C$_2$MoNZr$_2$ in P-3m1
functional: MS2
unit cell volume (6 atoms): 70.05 Å³
volume per atom: 11.67 Å³

Pb4SSeTe2 in C2/m
functional: AM05
unit cell volume: 491.4 Å³
number of atoms in the cell: 16

Ba$_3$O$_8$Sb$_2$ in R-3m
functional: DFT (r2SCAN)
unit cell volume (hexagonal axes): 684.5 Å³
number of formula units Z: 3
volume per atom: 17.55 Å³

AlKSe$_2$ in I4/mcm
functional: DFT-PBEsol
unit cell volume: 406.5 Å³
number of atoms in the cell: 16
volume per atom: 25.41 Å³